Calculated properties

rhombohedral C3Ga4 [R-3m]; r2SCAN; net magnetic moment μ: 0.00 μB per atom
Sr2LaMoO5N [Cmc21]; r2SCAN; net magnetic moment μ: 0.00 μB per atom
tetragonal CaGeMn [P4/nmm]; r2SCAN; net magnetic moment μ: 0.00 μB per atom
trigonal Ba3O9OsY2 [P-3m1]; r2SCAN; net magnetic moment μ: 0.13 μB per atom
trigonal CEu2N2O2 [P-3m1]; r2SCAN; net magnetic moment μ: 1.71 μB per atom
monoclinic As2LiPu [Pm]; r2SCAN; net magnetic moment μ: 0.00 μB per atom
tetragonal Hf2InRh [P4/mmm]; r2SCAN; net magnetic moment μ: 0.00 μB per atom
rhombohedral Cl7Fe2Fr [R-3m]; r2SCAN+U (remark: the magnetic order is undecided); net magnetic moment μ: 0.00 μB per atom